r2SCAN+rVV10 gives the thallium silver sulfide TlAgS2 [#33] a volume of the unit cell of 404.8 Å³ and a number of atoms in the cell of 16.
HSEsol predicts that PbCu16Be7Ge8Te32 [P1] has a cell volume V of 1637 Å³, a number of formula units Z of 1 and a volume per atom of 25.58 Å³.